Calculated properties

- ordered Hf0.75Zr0.25O2 in P1, no. 1, T = 300 K: r2SCAN meta-GGA phonon thermal conductivity 9.4 W/(m K), kL (no isotope scattering) 9.4 W/(m K), lattice thermal conductivity at a grain size of 100 nm 5.9 W/(m K), phonon thermal diffusivity Dph 3.3 mm²/s, volumetric heat capacity at constant volume 2.80 MJ/(m³ K), heat-capacity-weighted anharmonic phonon linewidth as a percentage of frequency 1.8
- MnHf4P6O24 in R-3, no. 148: r2SCAN+U (remark: without LO-TO splitting) highest phonon wavenumber at q = 0 (without LO–TO splitting) 1260 cm^-1
- ordered Hf0.75Ti0.25O2 in P-1, no. 2, Al(Ti): HSE06 hybrid DFT (+/-) transition level above the valence band 1.01 eV, (+/-) transition level below the conduction band 3.67 eV
- CsRbMnF6 in F-43m: r2SCAN+U net spin moment 0.33 μB per atom
- Hg6Hf(1 0 0) surface in P4/mmm, no. 123: r2SCAN meta-GGA (remark: perhaps lowered by a distortion) surface energy 0.50 J m⁻²
- MgCdSTe in Pmm2, no. 25, under biaxial strain of -2.25% in the (100) plane, other dimensions fixed: r2SCAN meta-GGA εs 8.2
- Mg5B4 in P-3m1: r2SCAN meta-GGA atomic volume 13.7 Å3/atom
- La3GeSe2 in Immm, no. 71, La(i)[0], 30-atom simulation cell, with respect to the elemental phases: HSE06 hybrid DFT (remark: doubtful: it includes the strain energy of another functional's geometry) E_form 4.23 eV
- Hf4YN6 in Cmcm, no. 63: r2SCAN meta-GGA heat of formation -1.97 eV atom⁻¹
- Zr6FeCo in Amm2: r2SCAN meta-GGA AFM–PM transition temperature TN 329 K, MFA critical temperature Tc 433 K, bandwidth of the spin-wave dispersion 339 meV, spin-wave velocity vsw (maximum) 68 km/s, lowest magnon velocity 35 km/s
- rubidium hypophosphite in Pnma, no. 62, V(H), crystallographic site 4c, frac. coords. [-0.02, 0.25, 0.55]: r2SCAN with HSE06 band edges (remark: From another starting structure this defect rearranged the whole cell, so a lower form exists, its energies are upper limits, and its levels may be wrong) unpaired-spin count for q = +1 0.00, unpaired-spin count for q = 0 1, unpaired-spin count for q = -1 0.00
- Hf4Ta3Mo4Os in Amm2: r2SCAN meta-GGA theoretical energy gap 0.00 eV
- C10H10CuN4O6 in P21/c: r2SCAN+rVV10 spin splitting between the valence band edges 0.19 eV, spin splitting between the conduction band edges 0.21 eV
- α-bismuth monobromide in C2/m, no. 12: r2SCAN+rVV10 ∂Eg/∂p -155 meV/GPa, theoretical dE_g/d ln V 2.68 eV, theoretical logarithmic volume derivative of the minimum direct bandgap 2.68 eV, bulk modulus B 17.3 GPa
- Ir4SrSi3 in P4/mmm, no. 123: r2SCAN meta-GGA shear modulus μ 84.7 GPa, modulus of elasticity 211 GPa, Poisson ratio (ν) 0.25, density ρ 11.8 g/cm³, bulk modulus B 130 GPa, universal elastic anisotropy (AU) 0.77
- AuLa5Se8 in I-4, no. 82: r2SCAN+rVV10 heat of formation -2.04 eV atom⁻¹
- AgMg6Sc3 in P21/m, no. 11: r2SCAN meta-GGA theoretical energy gap 0.00 eV
- AuY4S2 in Cmcm, no. 63: r2SCAN meta-GGA bulk modulus K 82 GPa
- perovskite YScO3(100) with a cubic ZnS(110) overlayer: r2SCAN+rVV10 separation work 1.25 J m⁻², minimum interfacial distance 1.98 Å, interface dipole potential step ΔV 1.35 eV
- TiSn2V3(PO4)6 in P1: r2SCAN+U Ti-site Vzz 1.37 ×10²¹ V/m², asymmetry parameter η of the Ti EFG tensor 0.62, absolute value of the nuclear quadrupole coupling constant of titanium 8.16 MHz, highest NQR transition frequency for Ti 1.68 MHz
- ZrSnTiS3Se3 in R3, no. 146: SevenNet-l3i5+D3(BJ) (machine-learned potential) heat of formation -1.04 eV atom⁻¹
- Ti2ZrSr3O9 in P-3m1, no. 164: DFT (PBEsol) G_VRH 104.9 GPa, Young's modulus E in the Hill approximation 262.4 GPa, elastic constant C11 312.2 GPa, elastic constant C12 105.8 GPa, elastic constant C13 112.6 GPa
- C5H6AgN3O2 in Fdd2: HSE06 hybrid DFT theoretical energy gap 3.04 eV
- ordered CdS0.5Te0.5 in R3m, no. 160: r2SCAN meta-GGA theoretical smallest direct gap 0.412 eV
- AgCs2Br7 in I4/mmm, no. 139: r2SCAN+rVV10 shifted to the HSE06 gap static index of refraction (electronic only) 4.64, electronic dielectric constant 21.5, Δn (long-wavelength limit) 3.327, refractive-index anisotropy at 589 nm 1.167, photon energy hν at the 1 per micron onset of direct absorption 0.50 eV
- FeLa4Sb2S10 in Pbcm, no. 57: r2SCAN meta-GGA electron effective mass m* 2.80 m0
- CdAs2O6 in P-31m: r2SCAN meta-GGA conduction-band density-of-states effective mass 0.29 m0, effective density of states for electrons at room temperature 3.9e+18 cm⁻³, E_CB2 − E_CB1 2.92 eV, effective mass of a hole (m*h) 2.1 m0, mh* (DOS) 8.5 m0, effective density of states at the valence band edge at room temperature 6.3e+20 cm⁻³
- Pt4Pd5Nb2Hf in I4/mmm, no. 139: r2SCAN meta-GGA dip position in the reflection spectrum 630 nm, dip reflectance 51 %
- MnBaSbF in P4/nmm, no. 129: r2SCAN+rVV10 B/G ratio 1.75, longitudinal wave velocity 3.86 km/s, transverse wave speed cT 2.20 km/s, Debye velocity 2.44 km/s, TD 251 K, minimum phonon thermal conductivity 0.55 W/(m K)
- magnesium tantalate in P42/mnm, no. 136, Ta(i): r2SCAN with HSE06 band edges (0/-) acceptor level above the valence band 3.98 eV, (0/-) acceptor level below the conduction band 0.43 eV
- 3R-molybdenum ditelluride, holes in the valence band: HSE06+SOC maximum S²σ/τ at room temperature 12 ×10¹⁰ W/(m K² s), maximum S²σ/τ at 600 K 26 ×10¹⁰ W/(m K² s), maximum S²σ/τ at 900 K 46 ×10¹⁰ W/(m K² s)
- Lu4Ba3O9 in R3, no. 146, (10-10)-plane biaxial strain: -1.2%: r2SCAN meta-GGA lowest zone-center optical phonon frequency (negative if imaginary) 40.64 cm^-1, average electronic part of the relative permittivity 4.035, long-wavelength index of refraction (isotropic average) 2.009